Simulation summary

Calculations on Mg2ZnO3 (space group P-3m1) with DFT-r2SCAN yield a m_e* (∥ ab) of 0.34 m0 and an electron effective mass along the c axis of 0.35 m0.
Calculations on MgFe2O5 (space group Cmcm) with r²SCAN+U yield an electron effective mass along the c axis of 1.0 m0, an effective electron mass in the b direction of 2.3 m0 and an electron effective mass along [100] of 9.4 m0.
With r²SCAN+rVV10, we obtain for SrPr2Se4 (space group I-42d) a m_e* (∥ ab) of 0.74 m0 and an electron effective mass along the c axis of 0.44 m0.
With DFT-r2SCAN, we obtain for scheelite-type yttrium orthovanadate a m_e* (∥ ab) of 2.7 m0 and an electron effective mass along the c axis of 21 m0.
Calculations on Sm3WO6(BO3) (space group P63) with DFT-r2SCAN yield a m_e* (∥ ab) of 4.6 m0 and an electron effective mass along the c axis of 1.8 m0.
Calculations on K2NaZnB5O10 (space group C2/c) with DFT-r2SCAN yield an electron effective mass along [100] of 0.54 m0, a m_e* (⊥ ab) of 0.60 m0 and an effective electron mass in the b direction of 0.60 m0.
Calculations on ZnSnF6 (space group P-31c) with DFT-r2SCAN yield a m_e* (∥ ab) of 0.54 m0 and an electron effective mass along the c axis of 0.50 m0.
With r²SCAN+rVV10, we obtain for Tl2CuCl2F2 (space group Cmce) an electron effective mass along [100] of 7.6 m0, an effective electron mass in the b direction of 13 m0 and an electron effective mass along the c axis of 13 m0.
Calculations on C18H20O4 (space group P-1) with r²SCAN+rVV10 yield an effective electron mass at 7° to the a direction of 1.2 m0, a m_e* at 16° from b of 1.8 m0 and a m_e* at 9° from the ab-plane normal of 2.9 m0.
Calculations on AgMn5Cl12 (space group C2/m) with r²SCAN+U+rVV10 yield an effective electron mass at 2° to the a direction of 6.3 m0 and an effective electron mass in the b direction of 18 m0.